First-principles data

We ran GGA-PBE on La3InB (Pm-3m) and found that its unit cell volume is 151.9 Å³ and its number of atoms in the cell is 5. When CoPtSi (P4/nmm) is calculated with r²SCAN, the unit cell volume is 75.49 Å³ and the number of atoms in the cell is 6.